HoPS4 (space group I41/acd) by r²SCAN => Pugh's ratio B/G 1.78, longitudinal sound velocity 4.52 km/s, transverse acoustic velocity 2.56 km/s, Debye velocity 2.85 km/s, T_D 300 K, minimum phonon thermal conductivity 0.67 W m⁻¹ K⁻¹
RbCl2 (space group I4/mmm, No. 139) by MACE-MPA-0 (machine-learned potential) => ΔE_f -1.4 eV atom⁻¹
perovskite-type YRh3B, (111) facet, top layer half a plane of B, then YRh3 by r²SCAN => out-of-plane displacement of outer boron atoms (positive away from the slab centre) -0.16 angstrom
CrSbSe3 (space group Pnma, No. 62) by r²SCAN+rVV10 => ΔE_f -0.6 eV atom⁻¹
PdSi3P4 (space group I-42m, No. 121) by r²SCAN => ΔE_f -0.3 eV atom⁻¹
tetragonal FeSi2, (110) facet, 11.4 Å thick by HISS => electronic density of states near the Fermi level (within about 0.2 eV) 0.189 states/eV per atom
Y2SnTe (space group I4_1/amd, No. 141) by r²SCAN+rVV10 => electronic density of states N(E_F) with SO coupling 0.15 per eV per atom
cubic RuSi(100) on anti-Ruddlesden-Popper Ca4P2O(001) by r²SCAN+rVV10 with HSE06 band edges => valence band offset ΔE_v (positive if lower in the substrate) 0.770 eV, conduction band offset ΔE_c (positive if lower in the substrate) -0.570 eV
Mn4Sb2O9 (space group P-3c1, No. 165) by r²SCAN => V/N 12 Å³ per atom
Y2CdSe4 (space group I4_1/amd, No. 141), Bi_Se defect, substitution level 1/16 by HSE => computed HOMO-LUMO energy gap ΔE_HL 0.000 eV
TiFeRuGe (space group F-43m) by r²SCAN => optical permittivity ε_opt 29.2, ionic contribution to the dielectric constant 25.8, refractive index n 5.40, refractive index anisotropy (Δn) 0.000, reflectivity below the band gap 0.473, electronic dipole polarizability 11.1 Å³ per formula unit
Cs2HgBr (space group Cmcm, No. 63) by r²SCAN+rVV10 => optical dielectric constant (real part, 633 nm) 1.3, imaginary part of the dielectric function at 633 nm 2.3
Rb2PdI4 (space group P4/mmm, No. 123) by HSE => computed bandgap energy 1.7 eV
ordered AlP0.4As0.6 (space group I-4m2, No. 119), at 2 gigapascals by GGA-PBEsol => median energy of optical excitations 4.523 eV
SrS2O6 (space group R3, No. 146) by r²SCAN+rVV10 => exfoliation energy 6.9 meV/Å², energy cost per atom of exfoliating a layer 23 meV per atom, monolayer ionization energy 8.36 eV, E_vac − E_CBM (monolayer) 1.96 eV
NbHTeSe (space group R3m, No. 160) by r²SCAN+rVV10 => ΔE_f -0.7 eV atom⁻¹